Simulation summary

When Mg2Zn2In3 (space group Cmmm) is calculated with DFT-r2SCAN, the states at the Fermi level per eV per atom of its element (Zn 3d) is 0.007, the states at the Fermi level per eV per atom of its element (In 5s) is 0.12 and the states at the Fermi level per eV per atom of its element (In 5p) is 0.34.